First-principles data

HfSiS (space group P4/nmm, tetragonal); DFT-r2SCAN; unit cell volume 99.60 Å³; number of atoms in the cell 6
PbCa2CuSi2O8 (space group P-3m1); DFT-PBEsol; unit cell volume 168.4 Å³; number of atoms in the cell 14
lead tetrafluoride (space group I4/mmm, tetragonal); PBE+D3(BJ); unit cell volume (10 atoms) 153.7 Å³
RbAuBr3 (space group C2/m, monoclinic); SevenNet-0+D3(BJ) (machine-learned potential); unit cell volume (Z = 4) 653.6 Å³